Calculated properties

Formula	Space group	Theory	Result
ZrOS	P213	DFT (LDA)	unit cell volume (Z = 4) 179.2 Å³
GaB3P4	P-43m	PET-OMat-S (machine-learned potential)	unit cell volume 110.8 Å³; number of atoms in the cell 8